Calculated properties

[r2SCAN] Cu₆Sn₅ with 5/12 substitution of Cu atoms by Ni and 5/10 substitution of Sn atoms by Bi (remark: it fails the test of stability): relative volume of formation = -12.2 %, formation enthalpy = -0.0198 eV/atom, reaction energy for formation from competing phases = 0.10 eV/atom
[r2SCAN] crystalline Pt₂Al₃: relative volume of formation = 1.74 %, formation enthalpy = -525 kJ/mol, reaction energy for formation from competing phases = -28.5 kJ/mol, E-modulus = 221 GPa, bulk modulus (K) = 169 GPa, shear modulus = 86 GPa
[r2SCAN] AuIn₂:Ag (1 Ag_Au per 7 Au sites): relative volume of formation = 1.50 %, formation enthalpy = -0.2738 eV/atom, reaction energy for formation from competing phases = -0.0001 eV/atom
[r2SCAN] Au9In4 with Zn on 4 of 36 Au sites and Al on 3 of 16 In sites (remark: it fails the test of stability): relative volume of formation = -1.32 %, formation enthalpy = -0.200 eV/atom, reaction energy for formation from competing phases = 0.028 eV/atom
[r2SCAN] CuSn:Ni (4 Ni_Cu per 10 Cu sites): relative volume of formation = -7.54 %, formation enthalpy = -0.150 eV/atom, reaction energy for formation from competing phases = -0.0097 eV/atom
[r2SCAN] Cu3Al: relative volume of formation = -4.10 %, formation enthalpy = -77.92 kJ/mol, reaction energy for formation from competing phases = -5.88 kJ/mol
[r2SCAN] AuZn₃ with 1/8 substitution of Au atoms by Ni and 7/24 substitution of Zn atoms by Sn (remark: it fails the test of stability): relative volume of formation = 4.72 %, formation enthalpy = -0.0930 eV/atom, reaction energy for formation from competing phases = 0.078 eV/atom
[r2SCAN] Ni₃Sn₄:Pb (6 Pb_Sn per 12 Sn sites) (remark: it fails the test of stability): relative volume of formation = -10.8 %, formation enthalpy = -0.0650 eV/atom, reaction energy for formation from competing phases = 0.12 eV/atom
[r2SCAN] AgIn with Sn on 1 of 10 In sites (remark: it fails the test of stability): relative volume of formation = -1.25 %, formation enthalpy = 0.0114 eV/atom, reaction energy for formation from competing phases = 0.059 eV/atom
[r2SCAN] Ni₃In:Au (7 Au_Ni per 18 Ni sites): relative volume of formation = -10.8 %, formation enthalpy = -0.0774 eV/atom, reaction energy for formation from competing phases = 0.052 eV/atom
[r2SCAN] AuSn2 with Co on 1 of 8 Au sites and Pb on 6 of 16 Sn sites: relative volume of formation = 2.42 %, formation enthalpy = -0.0822 eV/atom, reaction energy for formation from competing phases = 0.0463 eV/atom
[r2SCAN] AuSn2: relative volume of formation = 1.76 %, formation enthalpy = -49.59 kJ/mol, reaction energy for formation from competing phases = -12.39 kJ/mol
[r2SCAN] Cu₇In₃:Ag (8 Ag_Cu per 28 Cu sites): relative volume of formation = -8.17 %, formation enthalpy = -0.0205 eV/atom, reaction energy for formation from competing phases = 0.0224 eV/atom
[r2SCAN] crystalline PtGa₂: relative volume of formation = -2.71 %, formation enthalpy = -182.4 kJ/mol, reaction energy for formation from competing phases = -12.6 kJ/mol, E-modulus = 66.7 GPa, bulk modulus (K) = 135 GPa, shear modulus = 24 GPa
[r2SCAN] CuAl with Co on 2 of 10 Cu sites: relative volume of formation = -1.70 %, formation enthalpy = -0.280 eV/atom, reaction energy for formation from competing phases = 0.020 eV/atom
[r2SCAN] AuIn2 with Bi on 4 of 14 In sites: relative volume of formation = -0.24 %, formation enthalpy = -0.1950 eV/atom, reaction energy for formation from competing phases = 0.0347 eV/atom
[r2SCAN] CuAl₂:Pb (2 Pb_Al per 16 Al sites) (remark: it fails the test of stability): relative volume of formation = -1.04 %, formation enthalpy = -0.0535 eV/atom, reaction energy for formation from competing phases = 0.1074 eV/atom
[r2SCAN] Pd₂In:Zn (6 Zn_Pd per 16 Pd sites) (remark: it fails the test of stability): relative volume of formation = -8.17 %, formation enthalpy = -0.460 eV/atom, reaction energy for formation from competing phases = 0.089 eV/atom
[r2SCAN] CuSn:Ga (2 Ga_Sn per 10 Sn sites): relative volume of formation = -4.33 %, formation enthalpy = -0.0377 eV/atom, reaction energy for formation from competing phases = 0.029 eV/atom
[r2SCAN] CuSn with 1/10 substitution of Cu atoms by Ag and 5/10 substitution of Sn atoms by Sb: relative volume of formation = -6.35 %, formation enthalpy = -0.00322 eV/atom, reaction energy for formation from competing phases = 0.023 eV/atom
[r2SCAN] Cu6Sn5 with Ni on 5 of 12 Cu sites: relative volume of formation = -9.07 %, formation enthalpy = -0.166 eV/atom, reaction energy for formation from competing phases = -0.018 eV/atom
[r2SCAN] CuSn with Ag on 1 of 10 Cu sites: relative volume of formation = -3.79 %, formation enthalpy = -0.0344 eV/atom, reaction energy for formation from competing phases = 0.013 eV/atom
[r2SCAN] Ni₁₃In₉:Zn (4 Zn_In per 9 In sites) (remark: it fails the test of stability): relative volume of formation = -10.4 %, formation enthalpy = -0.118 eV/atom, reaction energy for formation from competing phases = 0.076 eV/atom
[r2SCAN] Cu3Sb: relative volume of formation = -11.3 %, formation enthalpy = 38.76 kJ/mol, reaction energy for formation from competing phases = 38.8 kJ/mol
[r2SCAN] AgAl with Sb on 2 of 10 Al sites (remark: it fails the test of stability): relative volume of formation = -2.28 %, formation enthalpy = 0.0594 eV/atom, reaction energy for formation from competing phases = 0.12 eV/atom
[r2SCAN] Ni3In with Ag on 2 of 18 Ni sites: relative volume of formation = -11.91 %, formation enthalpy = -0.0095 eV/atom, reaction energy for formation from competing phases = 0.1017 eV/atom
[r2SCAN] CoSb₂ with 2/8 substitution of Co atoms by Zn and 2/16 substitution of Sb atoms by Sn (remark: it fails the test of stability): relative volume of formation = -12.19 %, formation enthalpy = -0.0304 eV/atom, reaction energy for formation from competing phases = 0.0939 eV/atom
[r2SCAN] Pd₂In₃:Sb (2 Sb_In per 12 In sites): relative volume of formation = -8.55 %, formation enthalpy = -0.4939 eV/atom, reaction energy for formation from competing phases = 0.0377 eV/atom
[r2SCAN] Cu9Al4 with Pd on 4 of 36 Cu sites: relative volume of formation = -3.70 %, formation enthalpy = -0.303 eV/atom, reaction energy for formation from competing phases = 0.021 eV/atom
[r2SCAN] Cu₅Sn₄:Pb (6 Pb_Sn per 12 Sn sites) (remark: it fails the test of stability): relative volume of formation = -5.11 %, formation enthalpy = 0.0507 eV/atom, reaction energy for formation from competing phases = 0.074 eV/atom
[r2SCAN] crystalline AgAl: relative volume of formation = -0.38 %, formation enthalpy = -4.62 kJ/mol, reaction energy for formation from competing phases = -4.62 kJ/mol
[r2SCAN] Cu₅Zn₈:Pt (2 Pt_Cu per 10 Cu sites): relative volume of formation = -2.49 %, formation enthalpy = -0.206 eV/atom, reaction energy for formation from competing phases = 0.0049 eV/atom